First-principles data

PBEsol gives tetragonal GeLa₄O₄Pb₃ (I4mm, No. 107) a volume of 22.8 Å³/atom.
r2SCAN+rVV10 gives a film of PrSF(001) on Li₂S(111) a work of separation of 0.36 J/m², a shortest distance across of 2.48 Å and an interface dipole of 0.67 eV.
r2SCAN+rVV10 predicts that C12H11N3OS (P-1) has a mean electron effective mass of 5.80 m_e.
r²SCAN predicts that tetragonal Pt₂S₄Sb (I4₁/a, No. 88) has an electrons per atom (filled shells, Pt 5d) of 8.6, a band centre from the Fermi level (filled shells, Pt 5d) of -3.08 eV, an electrons per atom (filled shells, Sb 5s) of 1.8, a band centre from the Fermi level (filled shells, Sb 5s) of -8.70 eV, an electrons per atom (filled shells, Sb 5p) of 2.4 and an electrons per atom (filled shells, S 3p) of 4.4.
r2SCAN+rVV10 gives monoclinic Cs₄GeP₄S₁₂ (C2/c, No. 15) a bulk over shear modulus of 2.19, a longitudinal sound speed of 2.61 km/s, a transverse sound speed of 1.39 km/s, a mean sound speed of 1.56 km/s, a Debye temperature of 150 K and a minimum lattice thermal conductivity of 0.32 W/(m K).
r²SCAN gives tetragonal Pt₄Sb₃SnSr₂ (P-4m2, No. 115) a theoretical band gap with spin-orbit coupling of 0.00 eV.
r2SCAN+rVV10 gives monoclinic C₁₃H₁₀Cl₂N₂O (C2/c, No. 15) a hole mass (along b) of 4.2 m_e and a hole mass (at 24° from [101]) of 10 m_e.
r2SCAN+rVV10 with HSE06 band edges predicts that Cu₂CdSnS₄(001) covered by WO₃(001) has a valence offset (film less substrate) of -2.28 eV and a conduction offset (film less substrate) of -1.68 eV.
r2SCAN+rVV10 gives orthorhombic LiNaS₄W (Cmcm, No. 63) a mean Bader charge (Na) of 0.87 e, a mean Bader charge (Li) of 0.89 e, a mean Bader charge (W) of 1.87 e and a mean Bader charge (S) of -0.91 e.
r2SCAN+rVV10 predicts that rhombohedral GaTe (gallium monotelluride) (R-3m, No. 166) (evaluated at temperature T = 300 K) has a median speed (heat carriers along the best direction) of 1.5 km/s and a median lifetime (heat carriers along the best direction) of 44 ps.
diffusion Monte Carlo predicts that hexagonal phosphoric anhydride (R3c, No. 161) (geometry from r2SCAN plus rVV10 nonlocal correlation) has a cohesive energy of 5.01 eV per atom. As measured, it has a cohesive energy of 4.9512 eV per atom (hexagonal, 0 K).
r²SCAN gives hexagonal ScSrZn₄ (P6/mmm, No. 191) a states at the Fermi level of 0.45 per eV per atom.